In the lab, CeCu2Si2 (I4/mmm) shows a = 4.105, c = 9.933 Å (ThCr2Si2 type).
Q: What does BEEF-vdW give for cerium copper silicide (CeCu2Si2) (space group I4/mmm)?
A: The lattice parameter along the a axis is 4.101 Å and the unit-cell parameter c is 9.954 Å.

Task: estimate the r2SCAN+rVV10 result for C24H28N2O6 (space group P-1).
Answer: cell volume per atom 9 Å^3/atom

Q: What does r2SCAN+rVV10 give for NaLa6OsI12 (space group R-3) (at 300 K)?
A: The κ_L along a is 0.56 W/m-K, the b-axis lattice thermal conductivity is 0.56 W/m-K and the κ_ph ∥ c is 0.51 W/m-K.

Q: What does DFT (r2SCAN) give for palladium copper phosphide (Pd2Cu2P) (space group Ccc2)?
A: The imaginary part of the dielectric constant due to interband transitions at 3 eV is 14 and the imaginary part of the dielectric constant due to interband transitions at 5 eV is 6.7.

Task: estimate the DFT-PBEsol result for CaLaMn4Ge4 (space group P4/mmm).
Answer: v_t (polycrystal) 2.920 km/s and θ_D from elastic constants 375.1 K

Task: estimate the HSE06+SOC result for free carriers (electrons) in BiAgP2S6 (space group P-1).
Answer: (S²σ/τ)_max at T = 300 K 2.9 ×10¹⁰ W/(m K² s), (S²σ/τ)_max at T = 600 K 7.0 ×10¹⁰ W/(m K² s) and (S²σ/τ)_max at T = 900 K 9.6 ×10¹⁰ W/(m K² s)

Q: What does r2SCAN with HSE06 band edges give for As-site O in GaCdAsS (space group R3m) (growth conditions giving the lowest defect formation energy)?
A: The formation energy in the +1 charge state with the Fermi level at the valence band maximum is 1.41 eV and the formation energy in the -1 charge state with the Fermi level at the valence band maximum is 3.75 eV.

Q: What does DFT (r2SCAN) give for AgZrO5P (space group C2/c)?
A: The effective hole mass 3° away from the [101] direction is 7.1 m_0, the effective hole mass 7° away from the [10−1] direction is 11 m_0 and the hole effective mass along b is 25 m_0.

Task: estimate the r2SCAN+rVV10 result for C2/c Cu6Sn5(110) on Fm-3m CaS(100).
Answer: shortest nearest-neighbour distance across the interface 2.27 Å and interfacial dipole shift 1.15 eV

Task: estimate the DFT (r2SCAN) result for Pd7GeP2 (space group I4/mmm).
Answer: mean Bader basin volume V_Bader of Pd 15.8 Å^3, mean Bader basin volume V_Bader of Ge 14.5 Å^3 and mean Bader basin volume V_Bader of P 12.7 Å^3

Q: What does rSCAN give for WS (space group P-6m2)?
A: The D(E) averaged from about 0.2 eV below to about 0.2 eV above E_F is 0.823 states/eV per atom and the mean Fermi velocity ⟨v_F⟩ is 5.765 10⁵ m/s.

Task: estimate the r2SCAN+rVV10 result for CsKNa2Se2 (space group P4mm).
Answer: hole effective mass in the ab plane 1.5 m_0 and m*_h,∥c 5.2 m_0